Calculated properties

At the derived from AMSET without the carriers' screening of phonons (r2SCAN's bands fitted to HSE06's, with spin-orbit coupling), and from the phonons' Boltzmann equation (r2SCAN+rVV10) level, defect chalcopyrite CdIn$_{2}$Te$_{4}$ shows a dimensionless figure of merit at 900 K, optimised over electron concentration, with the phonon thermal conductivity scaled from 300 K of 0.8.